With r²SCAN, we obtain for NpSi2 (I41/amd) a nearest-neighbour Si–Si distance of 2.33 Å and a nearest-neighbour Np–Si distance of 3.07 Å.
Calculations on intermetallic Sc3PtZn (Cmcm) with r²SCAN yield a nearest-neighbour Sc–Zn distance of 2.82 Å and a nearest-neighbour Sc–Pt distance of 2.83 Å.
With r²SCAN, we obtain for intermetallic CaMg4In15 (P4/mmm) a nearest-neighbour Mg–In distance of 3.21 Å, a nearest-neighbour In–In distance of 3.22 Å and a nearest-neighbour Ca–In distance of 3.27 Å.
With r²SCAN, we obtain for the magnesium germanide Mg2Ge (P-62m) a nearest-neighbour Mg–Ge distance of 2.67 Å.
With r2SCAN+rVV10, we obtain for C18H32Cl2CoN12O4 (P-1) a nearest-neighbour O–H distance of 0.97 Å, a nearest-neighbour N–H distance of 1.02 Å, a nearest-neighbour C–H distance of 1.08 Å, a nearest-neighbour C–N distance of 1.32 Å, a nearest-neighbour H–Cl distance of 2.11 Å and a nearest-neighbour Co–N distance of 2.13 Å.
Calculations on the barium strontium palladium oxide BaSrPdO3 (Imm2) with r²SCAN yield a nearest-neighbour Pd–O distance of 2.03 Å, a nearest-neighbour Sr–O distance of 2.53 Å and a nearest-neighbour Ba–O distance of 2.59 Å.
Calculations on intermetallic Ba6AgAu5 (Immm) with r²SCAN yield a nearest-neighbour Ba–Au distance of 3.44 Å and a nearest-neighbour Ba–Ag distance of 3.49 Å.
Calculations on the barium manganese oxide Ba4Mn2O7 (Cmce) with r2SCAN+U yield a nearest-neighbour Mn–O distance of 1.89 Å and a nearest-neighbour Ba–O distance of 2.71 Å.
Calculations on the barium magnesium germanide Ba2Mg12Ge7 (P-3) with r²SCAN yield a nearest-neighbour Mg–Ge distance of 2.67 Å and a nearest-neighbour Ba–Ge distance of 3.47 Å.
With r2SCAN+rVV10, we obtain for intermetallic CaPdBi2 (Cmcm) a nearest-neighbour Pd–Bi distance of 2.87 Å and a nearest-neighbour Ca–Pd distance of 3.21 Å.
With r2SCAN+rVV10, we obtain for C16H12FeN8 (C2/c) a nearest-neighbour C–H distance of 1.08 Å, a nearest-neighbour C–N distance of 1.16 Å, a nearest-neighbour C–C distance of 1.38 Å and a nearest-neighbour Fe–N distance of 1.92 Å.
Calculations on intermetallic Mg6AuIn (P4/mmm) with r²SCAN yield a nearest-neighbour Mg–Au distance of 2.96 Å, a nearest-neighbour Mg–Mg distance of 2.96 Å and a nearest-neighbour Mg–In distance of 3.11 Å.